Calculated properties

MACE-MPA-0 (machine-learned potential) predicts that ordered HfMo0.5W0.5Si4 (C222) has a unit-cell volume (24 atoms) of 355.9 Å³.
PET-MAD-S 1.6 (machine-learned potential) gives HgCdTe2 (P3m1) a unit cell volume of 141.7 Å³ and a number of formula units Z of 1.
r²SCAN gives Sr2Sb2O5 (C2/m) a cell volume (Z = 2) of 323.9 Å³ and a volume per atom of 17.99 Å³.
HSE06 gives indium (I4/mmm) a unit cell volume of 53.29 Å³ and a number of atoms in the cell of 2.
SOGGA11 predicts that Zr3Ga4 (Immm) has a conventional cell volume of 273.8 Å³ and a number of atoms in the cell of 14.
HSE06 predicts that Hf2ZrTiGe4O16 (Pmm2) has a unit cell volume of 255.8 Å³, a number of formula units Z of 1 and a volume per atom of 10.66 Å³.
r²SCAN predicts that Pd3Co2Fe (Cmmm) has a unit cell volume of 160.6 Å³ and a number of formula units Z of 2.
optPBE-vdW gives CuLi4PBrCl (Imm2) a conventional cell volume (Z = 2) of 341.6 Å³.
HSE06 gives calcium nitride fluoride (R-3m) a conventional cell volume (hexagonal axes, 12 atoms) of 185.9 Å³.
Stillinger-Weber (force field) predicts that ordered ZnSe0.375Te0.625 (P3m1) has a unit cell volume of 420.3 Å³ and a number of atoms in the cell of 16.
LDA predicts that W3TaSi2C6 (P3m1) has a unit cell volume of 141.8 Å³ and a number of formula units Z of 1.
r²SCAN+D4 gives Bi2Ge3Te6 (Cm) a cell volume V of 696.5 Å³, a number of atoms in the cell of 22 and a volume per atom of 31.66 Å³.
PBEsol gives yttrium arsenate (I41/amd) a cell volume V (Z = 4) of 262.8 Å³.
PBEsol gives LuCdSn (F-43m) a conventional cell volume (12 atoms) of 307.8 Å³ and a volume per atom of 25.65 Å³.
rev-vdW-DF2 gives InZr2N (P63/mmc) a unit cell volume (8 atoms) of 138.8 Å³.
HSE06 gives Y3Co2Pd (P4/mmm) a volume of the unit cell (6 atoms) of 124.9 Å³.